PBE0 gives LuCdF5 (C2/c, monoclinic) (remark: without LO-TO splitting) a highest zone-center phonon of 562 cm-1.

PBEsol gives Hf4Ru (P-1) a density of states within about 0.4 eV of the Fermi level of 1.004 states/eV per atom.

r²SCAN predicts that ZrRuRhZn (Pmmm, orthorhombic) has an electron-phonon coupling constant λ of 0.369 and an electrons' mean free path at 300 K of 8.648 nm.

r²SCAN predicts that Cl substituting for Se (site 4 of 4) in Pt3TeSSe4 (P3m1) (1 in 16) has a density of states within about 0.4 eV of the Fermi level of 0.265 states/eV per atom.